DFT results

At the r2SCAN level, FeNi₂Ti₃ (Cmmm) shows a nearest neighbours (Ti–Fe) of 2.55 Å and a nearest neighbours (Ti–Ni) of 2.57 Å.

At the r²SCAN with HSE06 band edges level, Cl on O's site in Ca4Al6O13 (I-43m) (site 2a at 0 0 0) shows a zero phonon line (hole capture at charge 0) of 5.22 eV, a relaxation energy (hole capture at charge 0) of 2.36 eV, an emission peak if radiative (hole capture at charge 0) of 2.86 eV and an emission width at 300 K (hole capture at charge 0) of 0.85 eV.

According to HSE06, C₁₈H₂₆N₄NiO₄ (P1̄) has a calculated least direct gap of 4.55 eV.

At the HSE06 level, Br₂IMn (Cm) shows a calculated gap of one spin of 3.87 eV.

According to r2SCAN, AlO₃Rh (P6₃/mmc) has a calculated least direct gap of 2.34 eV.

According to r2SCAN, CsEuF3 (Pm-3m) has a bulk modulus of 46 GPa.

According to r2SCAN, C₂Cl₂O₂Ru (C2/c) has a density of 2.78 g/cm³, an energy above competing phases of -40 meV/atom and a cohesive energy of 5.17 eV/atom.

According to r²SCAN with HSE06 band edges, a tellurium-on-antimony substitution (Te_Sb) in CuNiS₃Sb (P2₁2₁2₁) has a unpaired electrons (charge +1) of 0.00 and a unpaired electrons (charge 0) of 1.